DFT results

Task: estimate the optB88-vdW result for Zr$_{2}$B in R3m.
Answer: volume 16.9 Å³ per atom

Task: estimate the r2SCAN-L result for Zr$_{2}$Hf$_{2}$O in P-3m1.
Answer: volume 18.7 Å³ per atom

Task: estimate the r2SCAN result for TmP$_{5}$ (thulium pentaphosphide) in P2$_{1}$/m.
Answer: volume 19.9 Å³ per atom

Q: What does PBEsol give for Ti3Al5 in P4/mmm?
A: The volume is 15.9 Å³ per atom.

Q: What does r2SCAN give for NiSr$_{4}$ in Pm-3m?
A: The permittivity at 633 nm (ε1) is -8.1 and the permittivity at 633 nm (ε2) is 9.5.

Task: estimate the PET-OMat-S (machine-learned potential) result for ordered In$_{0.2}$Al$_{0.8}$P$_{0.4}$As$_{0.6}$ in R3m.
Answer: lowest optical phonon at the zone centre (negative if imaginary) 41.56 cm⁻¹, mean lattice thermal conductivity at 300 K 19.75 W/(m K), lattice thermal conductivity across the c axis at 300 K 25.83 W/(m K), lattice thermal conductivity along the c axis at 300 K 7.596 W/(m K) and mean lattice thermal conductivity at 300 K with a single isotope of each element 19.76 W/(m K)

Task: estimate the r2SCAN+SOC result for In$_{3}$PtK$_{3}$O$_{8}$ in R-3m.
Answer: valence split off energy 0.33 eV, valence spin splitting 0.00 meV, valence spin splitting coefficient α 0.00 eV Å, conduction spin splitting 0.00 meV and conduction spin splitting coefficient α 0.00 eV Å

Q: What does r2SCAN give for MoFeSi in Cmcm?
A: The density is 8.05 g/cm³, the energy above competing phases is -10 meV/atom, the cohesive energy is 5.32 eV/atom and the states at Fermi level is 0.49 per eV per atom.